First-principles data

We ran HSEsol on hexagonal Rb3Sb [P63/mmc] and found that its unit cell volume is 378.6 Å³ and its number of atoms in the cell is 8.
We ran r²SCAN on Mg6AuZn5 [P2/m] and found that its volume of the conventional unit cell (12 atoms) is 208.1 Å³.
When fergusonite LaNbO4 [C2/c, No. 15] is calculated with HSEsol, the unit cell volume (24 atoms) is 322.3 Å³.
When (NO2)BF4 [Cm, No. 8] is calculated with optB86b-vdW, the unit-cell volume is 194.7 Å³ and the number of atoms in the cell is 16.
We ran GGA-PBE on ScMg2 [I41/amd] and found that its unit cell volume (Z = 8) is 551.7 Å³ and its volume per atom is 22.99 Å³.
When Ni2Cu [P-3m1, No. 164] is calculated with EAM (force field), the unit cell volume is 33.53 Å³ and the number of atoms in the cell is 3.
When MgHf3Co8 [P3m1, No. 156] is calculated with r²SCAN, the volume of the unit cell (12 atoms) is 161.9 Å³.
We ran rev-vdW-DF2 on ZrCuGa [P-6m2, No. 187] and found that its unit-cell volume (Z = 2) is 99.07 Å³.
We ran r²SCAN on K2Be(CN2)2 [I-42d] and found that its unit cell volume (36 atoms) is 544.7 Å³.
We ran LDA on Tl2SnPbS3 [Cm] and found that its unit cell volume (14 atoms) is 357.5 Å³.
We ran GGA-PBEsol on δ-WN and found that its volume of the conventional unit cell is 20.20 Å³ and its number of formula units Z is 1.
When Cd2ThS4 [Cmmm] is calculated with r²SCAN, the cell volume V (14 atoms) is 341.7 Å³.
When InGaAl2N4 [Pm] is calculated with PET-OMAD-S+D3(BJ) (machine-learned potential), the cell volume is 93.37 Å³, the number of formula units Z is 1 and the volume per atom is 11.67 Å³.
We ran SevenNet-0 (machine-learned potential) on SnGe2Si2 [Imm2, No. 44] and found that its cell volume V is 485.3 Å³ and its number of formula units Z is 4.
We ran r²SCAN on Pb4MgTiNb2O12 [Pmm2, No. 25] and found that its volume of the conventional unit cell (Z = 1) is 264.4 Å³.
When YCoH3 [Pm-3m, No. 221] is calculated with r²SCAN, the volume of the unit cell (Z = 1) is 42.70 Å³ and the volume per atom is 8.540 Å³.
When HfSiC2 [P3m1, No. 156] is calculated with GGA-PBE, the cell volume is 106.9 Å³ and the number of atoms in the cell is 8.
We ran optB86b-vdW on Cu3Au-type PaIr3 and found that its volume of the conventional unit cell (4 atoms) is 67.46 Å³ and its volume per atom is 16.87 Å³.
We ran LDA on CSiO4 [F-43m] and found that its unit cell volume is 315.1 Å³, its number of formula units Z is 4 and its volume per atom is 13.13 Å³.
When C13H13N3O2 [P21, No. 4] is calculated with r2SCAN+rVV10, the volume of the conventional unit cell is 567.3 Å³ and the number of atoms in the cell is 62.
We ran r2SCAN+rVV10 on Pd8AuBi [P4/m, No. 83] and found that its unit cell volume is 157.5 Å³, its number of formula units Z is 1 and its volume per atom is 15.75 Å³.
We ran r²SCAN on Ac4PdO7 [C2/m, No. 12] and found that its cell volume (Z = 2) is 408.7 Å³ and its volume per atom is 17.03 Å³.
When Au4In [P21/m, No. 11] is calculated with r²SCAN, the cell volume V is 181.8 Å³, the number of formula units Z is 2 and the volume per atom is 18.18 Å³.
We ran PET-MAD-S 1.6+D3(BJ) (machine-learned potential) on MgCd2S2Se [Imm2, No. 44] and found that its cell volume V (12 atoms) is 301.8 Å³ and its volume per atom is 25.15 Å³.
When Cd2Zn5Te7 [R3m, No. 160] is calculated with Stillinger-Weber (force field), the unit cell volume (hexagonal axes) is 1255 Å³ and the number of atoms in the cell is 42.
We ran HSE06 on In8Sb2AsP3 [Pm, No. 6] and found that its cell volume is 341.1 Å³, its number of formula units Z is 1 and its volume per atom is 24.36 Å³.
When Sb2TeO6 [Ccce] is calculated with r²SCAN, the unit cell volume (Z = 4) is 487.7 Å³.
We ran r²SCAN on CuHg2Pt2O6 [C2/m, No. 12] and found that its volume of the conventional unit cell (22 atoms) is 345.4 Å³.
We ran r²SCAN on KLa2H2S2 [R-3m] and found that its unit cell volume (hexagonal axes, 42 atoms) is 970.6 Å³ and its volume per atom is 23.11 Å³.
When Cd3PI3 [Pm] is calculated with r²SCAN, the volume of the conventional unit cell (7 atoms) is 256.7 Å³.
We ran GGA-PBEsol on Pb2Cl5F [I4mm] and found that its unit cell volume is 546.0 Å³, its number of formula units Z is 2 and its volume per atom is 34.12 Å³.
When MgSnBi2 [P4/mmm, No. 123] is calculated with PET-OMat-S (machine-learned potential), the unit cell volume (Z = 1) is 114.5 Å³.